Formula	Symmetry	System	Theory	Remark	Result
BaPd6In12	R-3m	-	r2SCAN	-	reflectance (450 nm) 66 %; reflectance (550 nm) 70 %; reflectance (633 nm) 68 %; reflectance (650 nm) 68 %
Ca2ZnN2 (001) (I4/mmm)/GaF3 (01-12) (R-3c) junction	-	-	r2SCAN+rVV10	-	work of separation 0.791 J/m²; shortest distance across 2.23 Å; interface dipole -3.77 eV
La3RhPt2Sn3	P31m	neutral Sn vacancy defect, 27-atom cell, μi = μi(pure element)	optB88-vdW	doubtful: it includes the strain energy of another functional's geometry	formation energy 1.9 eV
W6Ni7	R-3m	-	PET-OMat-S (machine-learned potential)	-	lowest optical phonon at the zone centre (negative if imaginary) 81.21 cm⁻¹
TlYSe2	P63/mmc	-	r2SCAN+rVV10	-	nearest neighbours (Y–Se) 2.87 Å; nearest neighbours (Tl–Se) 3.29 Å
MnTiO4	Cccm	-	r2SCAN+U shifted to the HSE06 gap	-	refractive index at 589 nm (along a) 2.41; refractive index at 589 nm (along b) 2.47; refractive index at 589 nm (along c) 2.60
Rb2CeMnO4	P2/m	-	r2SCAN+U	-	Neel temperature 3.7 K; mean field temperature 11 K; Curie Weiss temperature 5.9 K; magnon bandwidth 2.1 meV; fastest magnon speed 0.25 km/s
Mn2GaCr3Se8	R-3m	-	r2SCAN shifted to the HSE06 gap	-	theoretical onset above band gap 0.10 eV; onset of direct absorption at 10 per μm 2.15 eV; direct absorption at 589 nm 6.6 per μm; efficiency of an ideal solar cell 0.5 μm thick by direct absorption 24.8 %
ordered Hg0.5Cd0.5O	C2/m	(11-1) surface	r2SCAN+rVV10	-	surface energy 0.6 J/m²
AgTeS2O8	C2/m	-	r2SCAN+rVV10	-	mean spins with what they induce (Te) 1 μB
TeO3	Pnna	(100) surface, top layer 2 O, then O, from the bulk band edges	r2SCAN	-	surface electron affinity 8.0 eV
Tl6RuO6	R-3	-	r2SCAN	-	magnetisation 0.099 T; spin polarisation at Fermi level 100 %
Li6MnBr8	Fm-3m	-	r2SCAN+U	-	theoretical least direct gap 4.23 eV
TiRu2O7	P21/c	-	r2SCAN+rVV10	-	density 5.62 g/cm³; energy above competing phases 59 meV/atom; cohesive energy 5.53 eV/atom
YPdGa	Pnma	-	r2SCAN	-	vibrational free energy (50 K) 23 meV/atom; vibrational free energy (100 K) 18 meV/atom; vibrational free energy (200 K) -6 meV/atom; vibrational free energy (298 K) -41 meV/atom; vibrational free energy (600 K) -193 meV/atom; vibrational free energy (1000 K) -454 meV/atom
Ca2In2O5	Pnma	-	HSE06	-	theoretical least direct gap 2.68 eV; theoretical band gap with spin-orbit coupling 2.68 eV